Within PBE, FeCoAs [Pnma] is found to have a total spin moment of 2.14 μB/formula unit.

Within r²SCAN, monoclinic H3Ni2Ta2 [No. 8] is found to have a magnetic moment of 0.00 μB per formula unit.

tetragonal Ge2Ni2Sr [No. 139] was studied in PBEsol, where its total spin moment equals 0.00 μB/formula unit.

tetragonal potassium pentafluoromanganate(III) [No. 123] was studied in rSCAN (remark: not the ground state), where its net magnetic moment per formula unit equals 4.0 μB.

Within r²SCAN, Sc2FeIrGa4 [Amm2] is found to have a total spin moment of 0.00 μB per formula unit.

Within LDA+U, monoclinic BaCoO8S2 [No. 12] (remark: other calculations of this phase find no net moment) is found to have a magnetic moment of 3.0 μB/formula unit.

cubic F2O3Si2 [No. 198] was studied in r2SCAN+rVV10, where its total magnetic moment equals 0.00 μB per formula unit.

orthorhombic O3SrZn2 [No. 71] was studied in r2SCANh, where its net magnetic moment equals 0.00 μB/formula unit.